First-principles data

formula & space group & functional & result \\
\hline
monoclinic Sr$_2$SnTe$_2$S$_2$ & P2$_1$/m & r2SCAN+rVV10 & single-crystal elastic constant C44 19.5 GPa; single-crystal elastic constant C55 23.5 GPa; single-crystal elastic constant C66 2.2 GPa; single-crystal elastic constant C15 -4.3 GPa; single-crystal elastic constant C25 1.3 GPa; single-crystal elastic constant C35 3.3 GPa \\
tetragonal AgBiW$_2$O$_8$ & I$\bar{4}$ & r2SCAN + SOC & valence-band spin splitting Δ$_v$ 70 meV; α (VB spin splitting) 0.19 eV Å; conduction band spin-splitting energy 260 meV \\
Ba2YV2F11 & P32 & HSE06 & calculated bandgap 3.7 eV \\
orthorhombic La$_2$Cu$_2$O$_5$ & Pbam & r2SCAN+U & volume 13 A^3/atom \\